Computed values

| Crystal | Space group | Functional | Result |
|---|---|---|---|
| Y2Fe2CSi2 | C2/m | r2SCAN meta-GGA | lowest optical phonon at the zone centre (negative if imaginary) 148.2 cm⁻¹ |
| CoGe | Pnma | r2SCAN meta-GGA | bulk modulus 149 GPa |
| Hf2PdCu3 | P4mm | r2SCAN meta-GGA | nearest neighbours (Cu–Cu) 2.67 Å; nearest neighbours (Hf–Cu) 2.67 Å; nearest neighbours (Pd–Cu) 2.74 Å |
| Sr2Pd4InSn | P-3m1 | r2SCAN meta-GGA | field gradient Vzz (Sr) -7.39 ×10²¹ V/m²; field gradient's asymmetry (Sr) 0.00; quadrupole coupling size (Sr) 54.5 MHz; highest NQR line (Sr) 9.08 MHz; field gradient Vzz (In) 18.4 ×10²¹ V/m²; field gradient's asymmetry (In) 0.00 |